Computed values

Within PET-OMat-S (machine-learned potential), NbTiSi [I4/mmm] is found to have a V/N of 16 Å³/atom.

Within DFT-r2SCAN, ordered Cd0.4Mg0.6Se [I-4m2] is found to have a volumetric mass density of 4.214 g/cc, a mean nearest-neighbor separation of 2.599 angstrom, a lattice parameter a of 4.263 angstrom, a cell parameter along the c axis of 30.03 angstrom and an avg. NN distance at the Mg site (4 neighbors) of 2.580 angstrom.

Sc2CoO [R-3m] was studied in PBEsol+DMFT, where its calculated bandgap energy equals 0.0 eV.

CrY3O6 [R-3] (at a temperature of 300 K) was studied in r2SCAN+U, where its percentage ratio of third-order to harmonic forces under classical thermal sampling equals 14, its percent 4-phonon contribution to τ⁻¹ of heat-carrying phonons equals 2 and its Wigner coherence term as a percentage of total κL equals 3.

Nb3AgO8 [C2/c] was studied in DFT-PBEsol, where its minimum optical phonon frequency ω_min at the Γ point (imaginary modes negative) equals 58.83 cm-1, its relative permittivity εr (electronic contribution, averaged over directions) equals 6.776 and its isotropically averaged refractive index n(λ → ∞) equals 2.603.

amorphous 59SiO2·15.6Al2O3·25.4CaO was studied in r2SCAN+rVV10 (remark: a learned potential made the glass), where its Cahill-Pohl minimum thermal conductivity at 300 K equals 1.1 W/(m K), its Cahill-Pohl minimum thermal conductivity at high temperature equals 1.3 W/(m K), its longitudinal sound velocity equals 6.24 km s⁻¹ and its shear wave velocity equals 3.47 km s⁻¹.

The point defect Va_Ca in Ca4P6O19 [P-1] (2i, frac. coords. 0.19 0.01 0.63, growth conditions minimizing the defect's E_form) was studied in r2SCAN with HSE06 band edges (remark: further charges may be stable), where its ΔHf (EF = E_VBM + Eg/2) equals -0.18 eV.

Within r2SCAN with HSE06 band edges, K on Ba's site in Ba3Zr2O7 [I4/mmm] (site 4e at 0 0 0.19) is found to have a (-/0) defect level above the top of the valence band of 0.80 eV and a (-/0) defect level below the bottom of the conduction band of 3.89 eV.

Within DFT-r2SCAN, Gd3InO6 [R-3] is found to have a distance to the convex hull of 8 meV per atom, a cohesive energy (E_coh) of 6.40 eV atom⁻¹ and a volumetric mass density of 7.53 g/cc.

Within dielectric-dependent PBE0, amorphous Sc0.9Al0.1O1.5 deposited on WSe2 monolayer (remark: a learned potential made the glass; this method failed its lab check) is found to have a calculated insulator band gap of 5.960 eV.

barium metatantalate [C2/m] was studied in DFT-r2SCAN (remark: without LO-TO splitting), where its highest Γ-point phonon frequency equals 851 cm-1.

Within PET-OMat-S (machine-learned potential), HfTi2SiC4 [P3m1] is found to have a minimum optical phonon frequency ω_min at the Γ point (imaginary modes negative) of 71.43 cm-1.

Within DFT-r2SCAN, Pt5Pd4Mo [P4/mmm] (remark: metallic, and in good metals electrons carry most of the heat) is found to have a bulk/shear modulus ratio of 3.16, a longitudinal sound velocity vL of 4.51 km s⁻¹, a transverse acoustic velocity of 2.13 km s⁻¹, a Debye sound velocity vD of 2.40 km s⁻¹, a ΘD of 289 K and a minimal lattice thermal conductivity (k_min) of 0.80 W/(m K).

SnHf3O8 [P-1] was studied in DFT-HSE06, where its calculated min. direct gap equals 5.31 eV, its volumetric mass density equals 9.34 g/cc and its energy above the convex hull of competing phases equals 43 meV per atom.

Nb12MoO33 [P1] was studied in DFT-r2SCAN, where its highest polar LO phonon frequency equals 1009 cm-1.

Within DFT-r2SCAN, Zn7La2Ge [P-4m2] is found to have a La 5d PDOS at EF (states/eV/La atom) of 0.98, a La 4f PDOS at EF (states/eV/La atom) of 0.091, a Zn 3d PDOS at EF (states/eV/Zn atom) of 0.010, a Ge 4s PDOS at EF (states/eV/Ge atom) of 0.024 and a Ge 4p PDOS at EF (states/eV/Ge atom) of 0.31.